Computed values

crystal	symmetry	case	method	remark	result
Ga3Ir2Ti3	P-62m	-	PBEsol + SOC	-	electrical resistivity at 300 K 86.0 μΩ·cm
MnS2	P21/c	-	DFT (r2SCAN)	-	minimum manganese–sulfur bond distance d_min 2.18 angstrom
As2AuBa4Bi2	C2/m	-	r²SCAN+rVV10	-	Bi 6p orbital occupancy per atom 4.1; centroid of the occupied Bi 6p PDOS (E_F = 0) -2.20 eV; As 4s orbital occupancy per atom 1.8; centroid of the occupied As 4s PDOS (E_F = 0) -10.38 eV; As 4p orbital occupancy per atom 4.7; centroid of the occupied As 4p PDOS (E_F = 0) -2.03 eV
scheelite-type calcium molybdenum oxide	-	Cl dopant on an O site	hybrid DFT (HSE06)	further charges may be stable	ZPL energy for hole capture by the 0 charge state 3.16 eV; Franck–Condon shift for hole capture at charge 0 0.99 eV; average phonon energy for hole capture in charge state 0 84 meV; HR factor S, lower limit (h⁺ capture, charge state 0) 11.7; classical barrier height E_b for nonradiative h⁺ capture at q = 0 1.18 eV; PL band maximum ħω_max for radiative capture of a VBM hole in charge state 0 2.17 eV
Cu3NiY4	Pm	-	DFT (r2SCAN)	-	density of states at the Fermi level 0.58 per eV per atom
Ca2MgZn3Si4	P-4m2	-	DFT (r2SCAN)	-	CIELAB lightness 74; CIE a* 2; yellowness (b*) -7; CIELAB chroma C* 8
fcc Au (100) on top of tetragonal NbP (001), fit 2	-	-	r²SCAN+rVV10	-	shortest interatomic distance across the interface 2.67 angstrom
Ta3BC2	Cmcm	-	revTPSS	-	V/N 11.1 Å³/atom
Ag8Al3La3	C2/m	-	DFT (r2SCAN)	-	interband ε_2 at 3 eV 7.6; interband ε_2 at 5 eV 6.6
AlAuS2	P2/c	(010) face, 3.5 Å slab	DFT (r2SCAN)	-	surface electron affinity (EA) 3.38 eV
Au3Na2Zn	R-3m	-	r²SCAN+rVV10	-	Wulff shape elongation 1; Wulff shape flatness 1.08; Wulff area fraction of the main facet family 23 %; ⟨γ⟩_Wulff 0.90 J/m2; nanoparticle formation energy (size 5 nm) -0.215 eV/atom; degree of sphericity of the equilibrium crystal habit 0.96
N3NbSnSr	Cc	-	DFT (r2SCAN)	-	D_calc 4.61 g cm⁻³; decomposition energy ΔE_d (compound minus competing phases) 81 meV/atom; cohesive energy of the solid 5.11 eV/atom
AgIrO4Pd	Imma	-	DFT (r2SCAN)	-	silver electric field gradient (V_zz) -7.37 ×10²¹ V/m²
CuF6Zn	R-3	-	DFT (r2SCAN)	-	V/N 11.6 Å³/atom
rhombohedral Ti8C5 (01-12) on top of cubic GeTe (100)	-	-	r²SCAN+rVV10	this method failed a lab check: work of separation	ideal work of separation 2.00 J/m2
BeMgS6Zn4	Cm	-	DFT (r2SCAN)	-	electron effective mass m* 0.25 m_e